Computed values

Ta3YSe6 in P6322 was studied in r²SCAN shifted to the HSE06 gap, where its theoretical energy difference ΔE (absorption onset minus band gap) equals 0.55 eV, its photon energy at which the direct absorption coefficient reaches 10 μm⁻¹ equals 1.83 eV, its α_dir(589 nm) equals 35 per μm and its ideal solar cell efficiency for a 0.5 μm thick absorber with direct absorption only equals 15.5 %.
Within r²SCAN+U, Li6CrCl8 in I4/mmm is found to have a Cr-site Vzz of -8.58 ×10²¹ V/m², an EFG asymmetry (Cr) of 0.00, a Cr NQCC (absolute value) of 31.1 MHz and a highest ν_NQR(Cr) of 15.6 MHz.
Ni3Ta (10-10) in P63/mmc (film 8.8 angstroms in thickness) was studied in r²SCAN+rVV10, where its DOS near EF (about ±0.2 eV) equals 0.452 states/eV per atom.
Within DFT (r2SCAN), GaIrTh in P-62m is found to have a nearest-neighbour bond length d(Ir–Ga) of 2.65 angstrom and a nearest-neighbour bond length d(Th–Ir) of 2.98 angstrom.